Computed values

## HfTa₁₄Nb (#65)
r2SCAN results
principal EFG component V_zz at the Hf site: 3.60 ×10²¹ V/m²
EFG asymmetry parameter η at the Hf site: 0.40
magnitude of e²qQ/h at the Hf site: 293 MHz
highest Hf NQR frequency: 61.8 MHz
principal EFG component V_zz at the Nb site: 1.75 ×10²¹ V/m²
EFG asymmetry parameter η at the Nb site: 0.64

## ordered LiMg₀.₅Zn₀.₅Cl₃ (#146)
r2SCAN results
m*_DOS (electrons): 0.61 m₀
CB effective density of states at room temperature: 1.2e+19 cm^-3
energy separation to the next conduction band: 2.64 eV
effective mass of holes: 3.1 m₀
density of states effective mass of holes: 7.9 m₀
valence band effective density of states N_v at room temperature: 5.6e+20 cm^-3

## Al₄Hf₂ZrC₆ (#166), zinc-on-aluminum substitution (Zn_Al) (site 1 of 2), 1 in 16
PBEsol results
substitution energy E_sub: 2.06 eV

## BaSr4Te5 (I4/mmm)
r²SCAN+rVV10 and r²SCAN results
average longitudinal optical (LO) phonon energy: 20 meV

## BiGa₂SbO₈ (#65)
r2SCAN results
electron effective mass along a: 0.16 m₀
electron effective mass along c: 0.19 m₀
electron mass parallel to the b-axis: 0.22 m₀

## tetragonal CsPb₂Cl₅
r²SCAN shifted to the HSE06 gap with spin–orbit coupling results
RI (long-wavelength limit): 2.04
high-frequency relative permittivity: 4.14
refractive index n (λ = 589 nm): 2.11
long-wavelength birefringence: 0.071
birefringence (λ = 589 nm): 0.085
Abbe coefficient: 18

## FeAs₃O₉ (#9), at 600 K
r²SCAN+U results
frequency at which the normalised accumulated lattice thermal conductivity for 100 nm crystallites reaches 50%: 44 cm-1
frequency at which the normalised accumulated lattice thermal conductivity for 100 nm crystallites reaches 90%: 192 cm-1

## ScGeSbO6 (P42nm)
r2SCAN results
maximum polar LO phonon wavenumber: 785 cm-1